| Crystal | Space group | Functional | Result |
|---|---|---|---|
| Sc8N5 | R-3m | DFT (r2SCAN) | unit cell volume (hexagonal axes, 39 atoms) 567.8 Å³; volume per atom 14.56 Å³ |
| Sc<sub>2</sub>Se<sub>4</sub>Zn spinel | - | DFT (r2SCAN) | unit cell volume (Z = 8) 1331 Å³; volume per atom 23.77 Å³ |